Simulation summary

MoCrB8 (C2/m, monoclinic) by PET-OMat-S (machine-learned potential) → conventional cell volume 160.4 Å³, number of formula units Z 2, volume per atom 8.021 Å³
Hf3TiC4 (Pm-3m) by HSE03 → unit cell volume 95.57 Å³, number of formula units Z 1
LiMnO(PO4) (C2/c, monoclinic) by r2SCAN → unit cell volume 317.4 Å³, number of formula units Z 4, volume per atom 9.920 Å³
K3SbTe4 (I-43m, cubic) by MACE-MPA-0 (machine-learned potential) → unit-cell volume 667.5 Å³, number of atoms in the cell 16, volume per atom 41.72 Å³
GeGaInTe4 (I-4m2, tetragonal) by LDA → unit cell volume (14 atoms) 394.7 Å³, volume per atom 28.19 Å³
TiN by PBE → cell volume V 76.73 Å³, number of atoms in the cell 8
TiSiO4 (Cmmm, orthorhombic) by AM05 → cell volume (12 atoms) 109.8 Å³
ordered GaAs0.5P0.5 (Cmmm, orthorhombic) by HSE06 → volume of the conventional unit cell (16 atoms) 365.3 Å³
Sr7Zr8Sb(BO3)16 (P1, triclinic) by r²SCAN0 → unit cell volume 969.6 Å³, number of atoms in the cell 80
Zn2AuAlSe4 (I-4, tetragonal) by r2SCAN → unit cell volume (16 atoms) 375.4 Å³
AgGa4P3Se2 (R3m, rhombohedral) by r²SCAN+rVV10 → volume of the unit cell (hexagonal axes) 657.3 Å³, number of formula units Z 3, volume per atom 21.91 Å³
MgHfSb (P4/nmm, tetragonal) by r2SCAN → conventional cell volume (Z = 2) 136.3 Å³, volume per atom 22.72 Å³